Computed values

monoclinic MnPtSe3 in C2/m, #12 by r2SCAN+rVV10 → calculated band gap 0.06 eV
Li4PbS4 in I-42m by r2SCAN+rVV10 → calculated band gap 2.12 eV
hexagonal C2SiTa in P-6m2, #187 by DFT-PBEsol → calculated band gap 0.00 eV
fluorite-type barium fluoride, at 5 GPa by hybrid DFT (HSE06) → calculated band gap 9.14 eV; vs experiment: BaF2 (fluorite, Fm-3m) at ambient pressure: band gap 10.59 eV (low temperature)
cubic AuCa3N in Pm-3m, #221 by DFT (r2SCAN) → calculated band gap 0.00 eV
monoclinic Br3IV2 in Pc, #7 by hybrid DFT (HSE06) → calculated band gap 3.40 eV
alpha-GeTe in R3m, -3% biaxial strain in the (0001) plane by DFT-PBE → calculated band gap 0.28 eV; vs experiment: unstrained GeTe (R3m): optical gap 0.8 eV (crystalline, approximate absorption edge, probably Burstein-shifted above the true gap)
monoclinic BiCdClO2 in P21/m, #11 by hybrid DFT (HSE06) → calculated band gap 4.15 eV
orthorhombic FeO(OH) (iron oxyhydroxide) in Imm2, #44 by hybrid DFT (HSE06) → calculated band gap 3.82 eV
BiScO3 in R3m by DFT-PBEsol → calculated band gap 2.77 eV
MgZnSe2 in R-3m, +2% biaxial strain in the (0001) plane by GLLB-SC → calculated band gap 1.15 eV
tetragonal Cs3F8Nb in I-42m, #121 by DFT (r2SCAN) → calculated band gap 4.59 eV
LaAuO3 in Pnma by hybrid DFT (HSE06) → calculated band gap 2.58 eV
orthorhombic Cs2TeO4 (cesium tellurate) in Pnma, #62 by hybrid DFT (HSE06) → calculated band gap 4.99 eV
tetragonal Br4SnZn in P-421c, #114 by r2SCAN+rVV10 → calculated band gap 2.41 eV
CuAs4Br in P-1 by hybrid DFT (HSE06) → calculated band gap 1.11 eV